Computed values

Calculations on GdIr2Ga2 (space group I4/mmm) (ε = +2% along [001], all other strain components zero) with PBEsol (remark: without LO-TO splitting) yield a top zone-centre optical mode of 251 1/cm. With r2SCAN, we obtain for La4AgGa (space group P4/mcc) a N(EF) of 1.12 per eV per atom. Calculations on MgNi4P2 (space group R-3m) with r2SCAN yield a volume per atom of 12.5 A^3/atom. Calculations on Na2Ag2HfSe4 (space group C2/m) with r2SCAN + SOC yield a band gap Eg including spin-orbit coupling (r2SCAN) of 0.65 eV. Calculations on Li2ZnSiS4 (space group I-4) with r2SCAN yield a wavenumber of the lowest-lying optical phonon at the Brillouin zone centre (negative if imaginary) of 114.3 1/cm, a mean clamped-ion dielectric constant of 4.364, a long-wavelength refractive index n∞ averaged over polarisation directions of 2.089 and a signed birefringence (nε − nω) of 0.055. With r2SCAN+rVV10, we obtain for ordered Cs0.6Na0.4I (space group Immm) a mean Cs Bader volume of 39.9 Å3, a mean Na Bader volume of 10.8 Å3 and a mean I Bader volume of 57.3 Å3. Calculations on Tb4RhCd (space group F-43m) with r2SCAN yield a volume per atom of 26.1 A^3/atom. With r2SCAN+rVV10 shifted to the HSE06 gap, we obtain for Ba2Sn3Sb6 (space group Pnma) a calculated energy difference ΔE (absorption onset minus band gap) of 0.12 eV, a threshold energy for direct absorption of 10 per micrometer of 0.97 eV, a coefficient of direct absorption for 589 nm light of 49 per μm and an ideal solar cell efficiency for a 0.5 μm thick absorber with direct absorption only of 4.8 %.